Calculations on two-layer Mg3Si2O5(OH)4 (bulk space group 185) with r2SCAN+rVV10 yield an interlayer gap between outermost atomic planes of 2.116 Å.